Calculations on substitutional Te on the Si site (TeSi) in a-Si-N-O (40 at.% N and 20 at.% O, balance Si) with HSE (remark: this method failed its lab check in oxides; a learned potential made the glass) yield a standard deviation over sites of the 0/-1 transition level above the valence band edge of 0.91 eV. With HSE, we obtain for substitutional Ti on the Si site (TiSi) in a-O-Si-N (36.4 at.% Si and 18.2 at.% N, balance O) (remark: this method failed its lab check in oxides; a learned potential made the glass; HSE06 spreads holes too much in silica) a standard deviation over sites of the 0/-1 transition level above the valence band edge of 0.74 eV and a standard deviation over sites of the -1/-2 transition level above the valence band edge of 0.74 eV. Calculations on substitutional Fe on the Al site (FeAl) in a-O-Al-Hf (25 at.% Al and 12.5 at.% Hf, balance O) with HSE (remark: this method failed its lab check; a learned potential made the glass) yield a standard deviation over sites of the +1/0 transition level above the valence band edge of 0.14 eV, a standard deviation over sites of the 0/-1 transition level above the valence band edge of 0.12 eV and a standard deviation over sites of the -1/-2 transition level above the valence band edge of 0.34 eV.